Compound  Symmetry  Case  Theory  Median free path (heat carriers) [nm]  Median speed (heat carriers) [km/s]  Median lifetime (heat carriers) [ps]
MgZrPt₂Bi₂  I4̄2d  at 600 K  r²SCAN  35  1.8  18
β-B₂O₃  -  at 300 K  r²SCAN  160  6.6  21
Mg3ZnSe4  P-43m  at 600 K  r2SCAN+rVV10  56  2.4  22
Ge₂SeS  Pmc2₁  at 600 K  r2SCAN+rVV10  13  1.9  6.3
Pt₃Ge₂  Pnma  at 300 K  r²SCAN  15  1.7  7.1
BiCuSe₂  Pnma  at 300 K  r2SCAN+rVV10  47  1.3  30
Cu₂CoO₃  Pmmn  at 600 K  r2SCAN+U  22  2.8  6.9
half-Heusler TmNiBi  -  at 600 K  r²SCAN  19  2.1  8.1
Ga2Se2S  Imm2  at 600 K  r2SCAN+rVV10  29  2.1  12
VOF₃  Pc  at 300 K  r2SCAN+rVV10  3.5  2.1  1.6
CrZrSnO₆  P4₂nm  at 300 K  r2SCAN+U  27  3.6  6.2
BiTaO4  Pnna  at 600 K  r²SCAN  3.2  1.9  2.0
NaNd2OsO6  P21/c  at 600 K  r²SCAN  15  2.5  5.1
KPr(SO₄)₂  P1̄  at 600 K  r²SCAN  3.7  2.4  1.4
CdZnTeSe  R3m  at 300 K  r2SCAN+rVV10  100  1.9  53
Mg₂InSbN₄  Pmn2₁  at 600 K  r²SCAN  120  3.2  34
Sr₄BiAsO  I4mm  at 300 K  r2SCAN+rVV10  23  2.2  11
Na2PtS2  Cmc21  at 300 K  r²SCAN  12  2.3  4.9
CuSn2As3  Cc  at 300 K  r2SCAN+rVV10  180  2.1  85
Ni₂MnSnO₆  R3  at 300 K  r2SCAN+U  120  3.7  24
BaZnP₂O₇  P1̄  at 600 K  r²SCAN  4.1  2.4  1.7
BiIn₂TaO₈  Cmmm  at 600 K  r²SCAN  11  2.9  3.7
CsGdS₂  P6₃/mmc  at 300 K  r2SCAN+rVV10  26  2.0  14
Mn₂FeSbO₆  P2₁/c  at 300 K  r2SCAN+U  17  3.2  5.1
Li₂CaHfF₈  I4̄  at 300 K  r²SCAN  35  2.5  13
SrLa₂ZrO₆  R3  at 600 K  r²SCAN  31  2.9  9.1
tetragonal Ba₂YCu₃O₆  -  at 600 K  r²SCAN  3.6  2.3  2.1
α-MgCl2  R-3m  at 600 K  r2SCAN+rVV10  7.0  3.2  1.9
TbAl3(BO3)4  R32  at 300 K  r²SCAN  22  3.3  6.0
InGa₂CrS₆  C2/c  at 300 K  r²SCAN  120  3.0  33
TiAu₄  I4/m  at 600 K  r²SCAN  5.2  1.5  3.0
SrAg₂SnSe₂S₂  C2  at 300 K  r2SCAN+rVV10  6.4  1.5  4.4